Simulation summary

compound & space group & functional & formation enthalpy [eV per atom] \\
\hline
B$_{2}$InN$_{2}$Sb & P3m1, trigonal & rev-vdW-DF2 & 0.36 \\